1. AgMgF3 (space group R-3c), holes: HSE06 + spin-orbit coupling (remark: The holes are so heavy that they may hop rather than move in bands, which the calculation assumes) maximum power factor per unit relaxation time (PF/τ) at 300 K 25 ×10¹⁰ W/(m K² s), maximum power factor per unit relaxation time (PF/τ) at 600 K 26 ×10¹⁰ W/(m K² s), maximum power factor per unit relaxation time (PF/τ) at 900 K 24 ×10¹⁰ W/(m K² s)
2. CuGeAsS (space group R3m): r²SCAN + spin-orbit coupling (remark: The undoped crystal's own electrons and holes change the coefficient by 10 μV/K or more up to 10²⁰ per cm³ at 300 K, up to 10²⁰ at 600 K and up to 10²¹ at 900 K, and the second set's often at heavier doping and lower temperature too. Those values, of which some even have their sign reversed, hang on the overlap, and on giving electrons and holes the same relaxation time. r2SCAN can close a real gap. HSE06 gives these bands a gap of 0.40 eV) intrinsic a-axis conductivity normalised by the relaxation time τ at 300 K 5.3 ×10¹⁸ per Ω m s, intrinsic a-axis conductivity normalised by the relaxation time τ at 600 K 12 ×10¹⁸ per Ω m s, intrinsic a-axis conductivity normalised by the relaxation time τ at 900 K 21 ×10¹⁸ per Ω m s, σ_cc/τ at zero doping and T = 300 K 3.5 ×10¹⁸ per Ω m s, σ_cc/τ at zero doping and T = 600 K 7.5 ×10¹⁸ per Ω m s, σ_cc/τ at zero doping and T = 900 K 12 ×10¹⁸ per Ω m s
3. MgZn6Ga12 (space group R-3): r2SCAN meta-GGA occupation n_3d per Zn atom 9.9, normalized first moment of the occupied Zn 3d projected density of states about E_F -7.80 eV, occupation n_4s per Ga atom 1.3, normalized first moment of the occupied Ga 4s projected density of states about E_F -6.05 eV, occupation n_4p per Ga atom 2.3, normalized first moment of the occupied Ga 4p projected density of states about E_F -3.79 eV
4. Sr2Ru2BP2 (space group C2/m): r2SCAN meta-GGA ε_2 at 0.5 eV excluding the intraband (Drude) term 15, ε_2 at 0.75 eV excluding the intraband (Drude) term 12, ε_2 at 1 eV excluding the intraband (Drude) term 12, ε_2 at 1.25 eV excluding the intraband (Drude) term 13, ε_2 at 1.5 eV excluding the intraband (Drude) term 13, ε_2 at 2 eV excluding the intraband (Drude) term 11
5. Zr3O3N2 (space group Cm), holes: HSE06 + spin-orbit coupling thermopower S with 1e+18 carriers/cm³ at 300 K 702 μV/K, thermopower S with 1e+19 carriers/cm³ at 300 K 504 μV/K, thermopower S with 1e+20 carriers/cm³ at 300 K 308 μV/K, thermopower S with 1e+21 carriers/cm³ at 300 K 119 μV/K
6. Mn2VO4 (space group Cm): r²SCAN+U magnetization M 0.9 μ_B/atom
7. Cs2PtAs2S6 (space group P-3): r²SCAN+rVV10 nearest-neighbour As–S distance 2.27 angstrom, nearest-neighbour Pt–S distance 2.40 angstrom, nearest-neighbour Cs–S distance 3.49 angstrom
8. Rb2UNpSe6 (space group Fm-3m): r²SCAN+rVV10 U-site μ_spin magnitude (incl. SOC) 0.27 Bohr magnetons, Np-site μ_spin magnitude (incl. SOC) 2.78 Bohr magnetons, spin contribution to the total magnetic moment with SOC 2.82 μB per formula unit
9. monoclinic RbTaO3 (space group C2/m), O vacancy, site 4i at 0.12 0 0.45: r²SCAN with HSE06 band edges number of singly occupied orbitals in the +2 charge state 0.00, number of singly occupied orbitals in the +1 charge state 1, number of singly occupied orbitals in the 0 charge state 0.00
10. Fe2As3Se (space group Pm): HSE06 hybrid DFT computed band-gap energy 0.0 eV
11. MgCdZn2S4 (space group P-42m): PET-OMAD-S (machine-learned potential) V/N 21 Å³/atom
12. Sc2Ta2BC2 (space group P1): DFT (PBEsol) V/N 14 Å³/atom
13. ZnSb4(NH3)6S7 (space group P-1): r²SCAN+rVV10 shifted to the HSE06 gap computed energy difference ΔE (absorption onset minus band gap) 0.12 eV, lowest photon energy with direct absorption coefficient α_dir ≥ 10 μm⁻¹ 2.78 eV, α_direct at λ = 589 nm 0.00 per μm, ideal PCE at 0.5 μm absorber thickness (direct transitions only) 9.6 %
14. glassy silicon boron oxide (B/(Si+B) = 0.1): r²SCAN with HSE06's shift (remark: a learned potential made the glass) computed Tauc bandgap E_g 8.303 eV, index of refraction at 633 nm 1.453
15. CsH4F5 (space group I41/a): r2SCAN meta-GGA energy above the convex hull 0.0 meV per atom, cohesive energy of the solid 3.44 eV/atom, theoretical density 2.49 g/cc
16. CsTa(PO4)2 (space group C2/m), (11-2) surface, ending in 2 O over O, from the bulk band edges: r2SCAN meta-GGA surface ionization energy 8.2 eV
17. CoNi (space group R-3m): r2SCAN meta-GGA ρλ along the worst axis 8.53 ×10⁻¹⁶ Ω m², spin polarization of the current 50 %
18. Sn4PbGeSi2 (space group Cm), (001)-plane biaxial strain: +3%: BEEF-vdW computed band-gap energy 0.0 eV
19. SrPd5Ge2 (space group Immm): r2SCAN meta-GGA stiffness matrix element C11 146 GPa, stiffness matrix element C12 84.6 GPa, stiffness matrix element C13 84.9 GPa, stiffness matrix element C22 216 GPa, stiffness matrix element C23 86.5 GPa, stiffness matrix element C33 152 GPa
20. Y4P3Se (space group I4/mmm): HSE06 hybrid DFT electronic DOS in a window of about ±0.4 eV centered on the Fermi energy 0.197 states/eV per atom
21. Pd3V2S8 (space group Pbam): r²SCAN shifted to the HSE06 gap computed energy difference ΔE (absorption onset minus band gap) 0.11 eV, lowest photon energy with direct absorption coefficient α_dir ≥ 10 μm⁻¹ 1.26 eV, α_direct at λ = 589 nm 28 per μm, ideal PCE at 0.5 μm absorber thickness (direct transitions only) 29.1 %
22. MgZrPt6 (space group P4/mmm): r2SCAN meta-GGA ρλ along the worst axis 13.8 ×10⁻¹⁶ Ω m²
23. RbNaIrF6 (space group P312): DFT (PBEsol) largest on-site spin moment 0.558 Bohr magnetons
24. fluorine (space group Cmce): HSE06 hybrid DFT computed band-gap energy 6.2 eV